DFT (PBEsol) run on BaBi2O6 (space group P-31m) finished: unit cell volume (9 atoms) = 155.8 Å³
r2SCAN meta-GGA run on Mn3SiN (space group Cmcm) finished: unit cell volume (Z = 4) = 227.2 Å³, volume per atom = 11.36 Å³
r²SCAN+rVV10 run on La2ZnS4 (space group P2_1/m) finished: unit cell volume (28 atoms) = 654.6 Å³
PET-OMAD-S (machine-learned potential) run on La6Ge2Se3S (space group C2) finished: unit cell volume = 670.7 Å³, number of atoms in the cell = 24
MS2 run on Ba2TlPCl2 (space group P-6m2) finished: unit cell volume = 208.3 Å³, number of formula units Z = 1
r2SCAN meta-GGA run on MgCdSe2 (space group I-42d) finished: unit cell volume = 440.1 Å³, number of formula units Z = 4, volume per atom = 27.51 Å³
PET-MAD-S 1.6+D3(BJ) (machine-learned potential) run on Ag2CdGeSe2S2 (space group C2) finished: unit cell volume = 385.1 Å³, number of atoms in the cell = 16, volume per atom = 24.07 Å³
DFT (PBEsol) run on Ca3Sn (space group Pm-3m) finished: unit cell volume (4 atoms) = 120.8 Å³
SG4 run on Nb6TaZn (space group I4/mmm) finished: unit cell volume = 275.7 Å³, number of formula units Z = 2
revTPSS run on FeCo5Ga2 (space group P4/mmm) finished: unit cell volume (Z = 1) = 88.88 Å³
SevenNet-0 (machine-learned potential) run on Ti3Ir2NiIn2Si (space group Amm2) finished: unit cell volume = 287.6 Å³, number of atoms in the cell = 18
PET-OMat-S (machine-learned potential) run on Sc5PdGa4 (space group P4/mmm) finished: unit cell volume (Z = 1) = 188.2 Å³, volume per atom = 18.82 Å³